Calculated properties

Al1 B1 Ga2 N4 (space group P-42m) was studied in PET-OMAD-S (machine-learned potential), where its unit-cell volume (Z = 1) equals 76.68 Å³ and its volume per atom equals 9.585 Å³. Within HSE06 hybrid DFT, Ga1 Ni2 O6 P1 (space group R3) is found to have a conventional cell volume (hexagonal axes) of 268.0 Å³ and a number of atoms in the cell of 30. intermetallic Mg8Ga3Sn2 (space group Cmmm) was studied in r2SCAN meta-GGA, where its conventional cell volume (Z = 2) equals 597.0 Å³. Li2CeVO4 (space group I-4m2) was studied in r2SCAN+U, where its unit cell volume equals 176.5 Å³ and its number of formula units Z equals 2. Within r2SCAN+rVV10, Pd3PtIn2Te6 (space group P-3m1) is found to have a cell volume of 296.8 Å³ and a number of atoms in the cell of 12. Se1 Te2 Ti3 (space group R32) was studied in PET-OMat-S (machine-learned potential), where its unit cell volume (hexagonal axes, Z = 3) equals 361.7 Å³ and its volume per atom equals 20.10 Å³. Within Stillinger-Weber (force field), ordered Zn0.5Cd0.5Se0.5S0.5 (space group Pm) is found to have a unit cell volume of 189.6 Å³, a number of atoms in the cell of 8 and a volume per atom of 23.70 Å³. Ba4OBr3Cl3 (space group P63mc) was studied in r2SCAN+rVV10, where its unit-cell volume (22 atoms) equals 681.6 Å³. As2 Ba1 Ca1 O7 (space group P-1) was studied in r2SCAN meta-GGA, where its volume of the conventional unit cell equals 331.1 Å³ and its number of formula units Z equals 2. Within GGA-PBEsol, Ni3Sn2Bi2 (space group Cm) is found to have a unit cell volume of 265.1 Å³ and a number of atoms in the cell of 14. Within GGA-PBEsol, intermetallic NbW2Pt3 (space group P4/mmm) is found to have a cell volume V (6 atoms) of 91.96 Å³. Within r2SCAN meta-GGA, Ag3Cl2F3 (space group Cm) is found to have a cell volume (Z = 4) of 636.8 Å³. Cs2SnF6 (space group Fm-3m) was studied in SevenNet-l3i5 (machine-learned potential), where its cell volume V (Z = 4) equals 817.7 Å³. Within GGA-PBE, InLiO (space group P4222) is found to have a volume of the unit cell (12 atoms) of 207.6 Å³ and a volume per atom of 17.30 Å³. Within PET-OMat-S+D3(BJ) (machine-learned potential), Ca1 Fe1 O1 Se1 (space group P21) (remark: doubtful) is found to have a unit cell volume of 145.2 Å³ and a number of atoms in the cell of 8. MnB2O4 (space group C2) was studied in r2SCAN+U, where its cell volume equals 235.2 Å³ and its number of formula units Z equals 4.